Simulation summary

Hg2BeTe3 (Cmc21, No. 36) by r2SCAN+rVV10 and r2SCAN => longitudinal e_max 0.14 C m⁻², longitudinal d_max 3.7 pC/N, highest shear-mode piezoelectric charge coefficient 8.5 pC/N, hydrostatic piezoelectric strain coefficient (magnitude) 0.9 pC/N, largest longitudinal open-circuit electric field per unit uniaxial stress 25.9 mV m/N, max. coupling kt² 0.2 %
NiFe2Te2 (Ibam, No. 72) by r2SCAN+rVV10 => electric field gradient V_zz at Ni 4.63 ×10²¹ V/m², size of the Ni NMR quadrupolar coupling C_Q 18.1 MHz, maximum nickel nuclear quadrupole resonance (NQR) frequency 9.14 MHz, electric field gradient V_zz at Fe 2.00 ×10²¹ V/m², asymmetry parameter η of the Fe EFG tensor 0.95
HoAu (Cmcm) by DFT (r2SCAN) => average net Bader charge per Ho atom 1.64 e, average net Bader charge per Au atom -1.64 e
AlTiN2 (1 1 0) surface (P4/mmm, No. 123), outermost layer AlTiN2, subsurface AlTiN2 by DFT (r2SCAN) => outward displacement of the outermost Al atoms relative to the slab centre -0.10 Å, outward displacement of the outermost Ti atoms relative to the slab centre -0.10 Å
2H-SiC (P63mc), B on C's site by r2SCAN with HSE06 band edges => ZPL energy for electron capture by the 0 charge state 2.34 eV, lattice relaxation energy for electron capture by the 0 charge state 0.24 eV, mean phonon energy E_ph for capture of an electron by the 0 charge state 86 meV, lower bound on the Huang–Rhys factor S for electron capture in charge state 0 2.7, classical ΔE_b for nonradiative electron capture at charge 0 4.66 eV, free-to-bound emission peak (radiative electron capture, initial q = 0) 2.10 eV
La3ZnIn2 (P4/mmm, No. 123) by DFT-LDA => DOS within ~0.2 eV of E_F 0.850 states/eV per atom
La2WO6 (Fddd, No. 70) by hybrid DFT (HSE06) => theoretical E_g 3.92 eV
CuAu-I ordered In0.5Ga0.5As, conduction electrons by HSE06+SOC => highest power factor normalised by the relaxation time at 600 K with a Seebeck coefficient of magnitude no less than 100 microvolts per K 2.2 ×10¹⁰ W/(m K² s), highest power factor normalised by the relaxation time at 900 K with a Seebeck coefficient of magnitude no less than 100 microvolts per K 4.7 ×10¹⁰ W/(m K² s)
YNiSiN (P4/nmm, No. 129), cell parameters taken from LaNiSiN by DFT-LDA => DOS within ~0.2 eV of E_F 0.427 states/eV per atom
MgRhCuAu (Pmmm, No. 47) by DFT (r2SCAN) => electric field gradient V_zz at Mg 1.06 ×10²¹ V/m², asymmetry parameter η of the Mg EFG tensor 0.18, size of the Mg NMR quadrupolar coupling C_Q 5.09 MHz, maximum magnesium nuclear quadrupole resonance (NQR) frequency 1.52 MHz, electric field gradient V_zz at Rh -3.64 ×10²¹ V/m², asymmetry parameter η of the Rh EFG tensor 0.36
LaAs (Pm-3m) by r2SCAN+rVV10 => occupied As 4p band center relative to the Fermi level -1.98 eV
RbCr(C2O4)2·2H2O (C2/m, No. 12) by r2SCAN+U => opposite-spin valence band edge below the VBM 0.28 eV, conduction band edge splitting ΔE_c between spin channels 0.05 eV
Cu2InCrO4 (P-3m1, No. 164) by r2SCAN+SOC => m_orb(Cr) for M ∥ c -0.027 μB, Cr orbital moment for magnetization along the a axis -0.025 μB
CeLuCu2O2Te2 (P4mm, No. 99) by DFT (r2SCAN) => absolute value of the spin moment μ_S at the Ce site (SOC included) 0.89 μB, total m_s (with SOC) 0.99 μB per formula unit
CsCl-type LaTl by DFT (r2SCAN) => bulk modulus B 52 GPa
BaMo3O10 (P21/c, No. 14), O self-interstitial (O_i), at the chemical potential limit most favorable to the defect by r2SCAN with HSE06 band edges => ΔH_f (E_F = E_VBM + E_g/2) 2.28 eV